We ran PET-MAD-S 1.6 (machine-learned potential) on Ba2Al4Si3Ge (space group P-4m2) and found that its cell volume V is 218.8 Å³ and its number of formula units Z is 1.
We ran HSE06 hybrid DFT on Fe3Ni5 (space group P2/m) and found that its cell volume V (8 atoms) is 92.79 Å³ and its volume per atom is 11.60 Å³.
When Ba2Ca2ZnCd (space group Pm) is calculated with PET-OMAD-S (machine-learned potential), the volume of the unit cell (6 atoms) is 227.3 Å³.
When V5RuGa2 (space group P-4m2) is calculated with DFT (PBEsol), the unit cell volume (8 atoms) is 104.6 Å³.
When NaBeAlF6 (space group F-43m) is calculated with r2SCAN meta-GGA, the cell volume is 358.9 Å³ and the number of formula units Z is 4.
We ran DFT (PBEsol) on CuPt-ordered GaAlAs2 and found that its conventional cell volume (hexagonal axes) is 273.2 Å³ and its number of formula units Z is 3.
When Cd4HgSSe4 (space group R3m) is calculated with r2SCAN+SOC, the unit-cell volume (hexagonal axes) is 845.6 Å³ and the number of atoms in the cell is 30.
We ran PET-OMAD-S (machine-learned potential) on ZrAuSn (space group Pnma) and found that its unit-cell volume (12 atoms) is 241.1 Å³ and its volume per atom is 20.09 Å³.
When CoZr4(AsO4)6 (space group P-1) is calculated with r2SCAN+U, the cell volume (70 atoms) is 1087 Å³.
When NbPdAl (space group I4mm) is calculated with DFT (PBEsol), the unit cell volume (Z = 2) is 91.49 Å³.
We ran DFT (PBE) on La3PbC (space group Pm-3m) and found that its cell volume V is 144.0 Å³ and its number of formula units Z is 1.
When CaGa2Se4 (space group Fddd) is calculated with r2SCANh, the unit cell volume (Z = 32) is 5687 Å³.
When Cd3Zn3S4Se2 (space group P3m1) is calculated with DFT (PBEsol), the cell volume V (12 atoms) is 275.6 Å³ and the volume per atom is 22.97 Å³.
When potassium uranate (space group I4/mmm) is calculated with SevenNet-0 (machine-learned potential), the cell volume V is 255.2 Å³ and the number of atoms in the cell is 14.
We ran LAK on BaAgPO4 (space group P-42c) and found that its volume of the unit cell (14 atoms) is 280.8 Å³.
We ran MACE-MPA-0 (machine-learned potential) on Lu3AlN (space group Pm-3m) and found that its volume of the unit cell is 99.97 Å³ and its number of formula units Z is 1.
We ran GFN1-xTB (tight binding) on titanium diselenide (space group Fd-3m) and found that its unit cell volume is 1002 Å³ and its number of atoms in the cell is 48.
When KCuWCl6 (space group F-43m) is calculated with SevenNet-0 (machine-learned potential), the unit cell volume (Z = 4) is 953.5 Å³ and the volume per atom is 26.49 Å³.
We ran r2SCAN+rVV10 on LaRhNiSnAs (space group P4/nmm) and found that its unit cell volume is 191.1 Å³ and its number of formula units Z is 2.
When NiCu (space group Pmma) is calculated with DFT (PBEsol), the volume of the conventional unit cell (Z = 2) is 43.28 Å³.
When Ag3F2 (space group I4/mmm) is calculated with r2SCAN meta-GGA, the unit cell volume (Z = 2) is 139.8 Å³.
When L21 Cu2NiSn is calculated with rev-vdW-DF2, the unit cell volume (16 atoms) is 220.3 Å³.
We ran DFT-LDA on Mg4SnGe (space group P4/mmm) and found that its unit cell volume is 135.6 Å³ and its number of formula units Z is 1.
When rhombohedral cesium germanium triiodide is calculated with r2SCANh, the conventional cell volume (hexagonal axes, 15 atoms) is 670.2 Å³.
When Sc3InSe6 (space group C222) is calculated with r2SCAN+rVV10, the cell volume V is 1948 Å³ and the number of formula units Z is 8.
We ran Stillinger-Weber (force field) on Hg3S2Se (space group P31m) and found that its volume of the conventional unit cell (Z = 2) is 312.9 Å³.
We ran r2SCAN meta-GGA on La4Zn3Ga (space group R-3m) and found that its unit cell volume (hexagonal axes, Z = 3) is 636.9 Å³ and its volume per atom is 26.54 Å³.
We ran r2SCAN meta-GGA on Gd4Te7 (space group P-4m2) and found that its unit-cell volume (Z = 1) is 342.1 Å³.
When TaRuFeIn (space group F-43m) is calculated with HSE12s, the unit-cell volume (16 atoms) is 240.0 Å³.
We ran r2SCAN meta-GGA on YRh2Sn (space group Fm-3m) and found that its cell volume V (16 atoms) is 289.1 Å³.
When CsRbLiRhBr6 (space group P3m1) is calculated with r2SCAN meta-GGA, the conventional cell volume (Z = 1) is 311.5 Å³.
When Co3Cu2AgSn2 (space group Pmm2) is calculated with DFT (PBEsol), the unit cell volume is 109.9 Å³, the number of formula units Z is 1 and the volume per atom is 13.73 Å³.